First-principles data

## Ca15NiIr4O24 (P2)
r2SCAN+U results
number of 3d electrons per nickel atom in filled states: 8.2
Ni 3d-band center vs. E_F (occupied states): -4.38 eV
number of 5d electrons per iridium atom in filled states: 6.7
Ir 5d-band center vs. E_F (occupied states): -3.85 eV
number of 2p electrons per oxygen atom in filled states: 5.2
O 2p-band center vs. E_F (occupied states): -3.74 eV

## PbReO4F (C2/m)
r2SCAN+rVV10 results
E_exf: 16.3 meV Å⁻²
energy of exfoliation: 71 meV atom⁻¹
rigid-layer exfoliation energy: 22.7 meV Å⁻²

## Rb2LaScS4 (P-3m1)
optB88-vdW results
computed direct band gap: 2.341 eV

## Er2BiS2 (I4/mmm)
SevenNet-l3i5 (machine-learned potential) results
remark: doubtful: it relaxed to a cell whose proportions differ from the given one's by over 8%
single-crystal elastic constant C11: 50.20 GPa
single-crystal elastic constant C12: 60.50 GPa
single-crystal elastic constant C13: 26.06 GPa
single-crystal elastic constant C33: 117.8 GPa
single-crystal elastic constant C44: 2.10 GPa